{"formula": "Zn2STe", "sg": "No. 186", "xc": "DFT-r2SCAN", "unit cell volume [Å³]": 189.9, "number of formula units Z": 2}
{"formula": "MnFeCo6Ga4", "sg": "No. 139", "xc": "DFT-PBEsol", "cell volume (24 atoms) [Å³]": 272.5}
{"formula": "Sc2C", "sg": "No. 58", "xc": "DFT-PBEsol", "unit cell volume [Å³]": 98.82, "number of formula units Z": 2}
{"formula": "MoPdP2", "sg": "No. 194", "xc": "DFT-r2SCAN", "unit cell volume [Å³]": 120.5, "number of formula units Z": 2}
{"formula": "BeNiAl3BO8", "sg": "No. 26", "xc": "r2SCAN+U", "cell volume (28 atoms) [Å³]": 233.8}
{"formula": "NaLiCeBr6", "sg": "P-31c", "xc": "r2SCAN+rVV10", "cell volume V (18 atoms) [Å³]": 540.4}
{"formula": "KSrBi(BO3)2", "sg": "No. 11", "xc": "r2SCAN+rVV10", "cell volume (22 atoms) [Å³]": 300.1, "volume per atom [Å³]": 13.64}
{"formula": "Al2CTe", "sg": "No. 115", "xc": "MACE-MPA-0 (machine-learned potential)", "remark": "doubtful: it relaxed to a cell whose proportions differ from the given one's by over 8%", "cell volume V (4 atoms) [Å³]": 74.94}